Calculated properties

Formula & Symmetry & Functional & Flatness of the equilibrium shape & Share of the equilibrium shape on its main form of face [%] \\
\hline
Sc$_2$BaF$_8$ & C2 & r2SCAN+rVV10 & 1.17 & 26 \\